bixbyite In2O3 (space group Ia-3, No. 206), N_{O}-Mg_{In} complex by DFT-r2SCAN (remark: the host may rearrange around Mg_In–N_O(+4)) → metastable transition level above valence band (+4/+3) 0.19 eV
monoclinic VYOSe2 (space group C2/m, No. 12), (20-1) facet, terminated by a half-occupied layer of V over Se by DFT-r2SCAN → work function 5.1 eV
Ga0.75In0.25Se (space group P-6m2, No. 187), chemically disordered alloy by r²SCAN+rVV10 → mean nearest neighbour distances (In–In) 2.74 Å, mean nearest neighbour distances (In–Ga) 2.59 Å, mean nearest neighbour distances (In–Se) 2.63 Å, mean nearest neighbour distances (Ga–Ga) 2.45 Å, mean nearest neighbour distances (Ga–Se) 2.46 Å
rhombohedral Zn2CdMgS4 (space group R3m, No. 160), -0.75% (0001) biaxial strain by DFT (LDA) → hole mass (harmonic mean over directions) 0.511 m_e